DFT results

Within hybrid DFT (HSE06), CaSr3Si2S8 (space group P1, no. 1) is found to have a computed Eg (direct) of 4.20 eV.
VGeSi (space group I4mm) was studied in DFT (r2SCAN), where its E_form equals -0.20 eV atom⁻¹.
ZrCuCsSe3 (space group Cmcm, no. 63) was studied in r2SCAN+rVV10, where its density equals 5.51 g/cm3, its energy above the convex hull of competing phases equals -89 meV atom⁻¹ and its energy of cohesion equals 4.52 eV atom⁻¹.
Within GW (G₀W₀@r2SCAN), MgNa2H4 (space group I4/mmm, no. 139) (start: r²SCAN) is found to have a computed energy band gap of 6.23 eV.
IrRhPt2 (space group P3m1) was studied in PET-OMat-S (machine-learned potential), where its B0 equals 257 GPa.
Within DFT (PBE), CoNiGeSi (space group P21) is found to have a lattice parameter a of 4.576 Å, a b-axis lattice constant of 4.555 Å, a unit cell dimension c of 4.585 Å, a density of 7.588 g/cm3, a nearest-neighbor distance averaged over all atoms of 2.369 Å and a conventional unit cell angle β of 90.51 degrees.
AuAgBr3Cl (space group Cc, no. 9) was studied in hybrid DFT (HSE06), where its computed energy band gap equals 1.74 eV.
Within r2SCAN+rVV10, SbSiTe3 (space group R-3, no. 148) is found to have a net magnetic moment μ of 0.00 μB per atom.
La2ZnP2Te (space group P-6m2, no. 187) (under biaxial strain of +0.75% in the (0001) plane) was studied in DFT (PBE), where its E_strain equals 0.757 meV atom⁻¹ and its average in-plane normal stress (+ tensile, − compressive) equals 0.521 GPa.
Within DFT (r2SCAN), TaCo4P3 (space group Imm2) is found to have a V/N of 12.0 A^3/atom.
Within r2SCAN, of the electrons alone, at long wavelengths, SrCa2O6 (space group I4/mmm, no. 139) is found to have a refractive index (RI) of 1.782 and a birefringence Δn of 0.066.
Within r2SCAN+SOC, Al2Re (space group P63/mmc, no. 194) (remark: doubtful: it includes the strain energy of another functional's geometry) is found to have an E_form of 0.26 eV atom⁻¹.
Within vdW-DF-cx, laitakarite (Bi4Se3) (space group R-3m, no. 166) is found to have a computed energy band gap of 0.00 eV.
Within DFT (r2SCAN), SnPd2Mg2 (space group R-3m, no. 166) is found to have a spin polarization of the current (negative for minority spin) of 0.0 %.
Within PET-OMAD-S (machine-learned potential), BaAgBi (space group P63/mmc) is found to have a B0 of 36 GPa.
Within DFT (PBEsol), In3CuAg (space group P3m1, no. 156) is found to have a lowest zone-center optical phonon frequency (negative if imaginary) of 61.82 cm⁻¹.